Computed values

With r2SCAN meta-GGA, we obtain for La3MnFeS7 (P63) a valence-band separation E_v1 − E_v2 within the VBM spin channel of 0.00 eV.